First-principles data

r2SCAN+rVV10 predicts that RbCuSb2Te4 [R3m] has a magnetic moment of 0.00 μB per formula unit.
r²SCAN predicts that Sn5C [Pm] has a magnetic moment per formula unit of 0.00 μB.
r²SCAN gives Ag7Al3 [C2/m] a magnetic moment per formula unit of 0.00 μB.
r2SCAN+U gives Cu2CoO4 [Fd-3m] a total magnetic moment per formula unit of 0.99 μB.
r²SCAN predicts that ScZrP [P-3m1] has a total magnetization per formula unit of 0.32 μB.
r²SCAN predicts that Hf2Rh5PtB [Cm] has a net moment of 0.00 μB/formula unit.
r2SCAN+U gives ZrMoO4 [I41/amd] a total magnetic moment per formula unit of 2.00 μB.
r2SCAN+U predicts that hexagonal barium cobaltite has a total spin moment per formula unit of 1.0 μB.
r2SCAN+rVV10 gives KI [Fm-3m] a net magnetic moment of 0.00 μB per formula unit.
r²SCAN predicts that Sc2Co21B6 [Fm-3m] has a net moment of 29.12 μB/formula unit.
vdW-DF predicts that CrPdAs [Pnma] has a net magnetic moment of 3.02 μB/formula unit.
r²SCAN gives CoFe [R-3m] a net magnetic moment of 4.46 μB per formula unit.